First-principles data

r2SCAN+rVV10 gives triclinic C10H11Br3N4NiO (P-1, triclinic) a dNN(H–Br) of 2.25 angstrom and a dNN(Ni–Br) of 2.52 angstrom.
DFT (r2SCAN) gives delafossite CuAlO2 (R-3m) (+1% biaxial strain in the (10-10) plane) a lowest q = 0 optical phonon frequency ν_opt (minus sign if imaginary) of 157.2 1/cm, an orientation-averaged phonon thermal conductivity at 300 K of 58.80 W/mK, a κph(300 K) perpendicular to the c axis of 52.51 W/mK, a lattice contribution to the c-axis thermal conductivity at 300 K of 71.36 W/mK and an average lattice thermal conductivity of the isotopically pure crystal at 300 K of 59.60 W/mK. As measured, unstrained CuAlO2 (delafossite, R-3m) has a thermal conductivity of 3.5 W/(m K) (298 K) and a thermal conductivity of 3.5 W/(m K) (298 K, bulk material).
HSE06+D3 gives a sheet of Hf2TiS5Se (Cm) (3 layers) a cleaving energy of 0.3 J m-2.
DFT (r2SCAN) gives the (13-41) surface plane of rhombohedral NdOs3IrSb12 (R-3, rhombohedral) (remark: may be polar) a surface energy γ of 1.1 J m-2.
DFT (r2SCAN) predicts that alpha-GeSe (Pnma) has a high-frequency dielectric constant ε∞ (r2SCAN) of 12.68.
r2SCAN+rVV10 predicts that the (001) surface plane of monoclinic AgCdInS3 (Cm, monoclinic) has a surface energy γ of 0.6 J m-2.
DFT (r2SCAN) gives triclinic Ag6InGa2 (P-1, triclinic) an electric field gradient (EFG) Vzz at indium nuclei of 13.7 ×10²¹ V/m², an In-site field-gradient asymmetry parameter of 0.29, an absolute value of the nuclear quadrupole coupling constant of indium of 257 MHz, a highest-frequency In NQR line of 42.5 MHz, an electric field gradient (EFG) Vzz at gallium nuclei of 4.61 ×10²¹ V/m² and a Ga-site field-gradient asymmetry parameter of 0.85.
DFT (r2SCAN) predicts that orthorhombic Y2RhSbO7 (Imma, orthorhombic) (T/K = 300) has a lattice thermal conductivity (κl) along [100] of 7.5 W/mK, a lattice thermal conductivity along the b axis of 8.7 W/mK and a c-axis phonon thermal conductivity kph of 8.1 W/mK.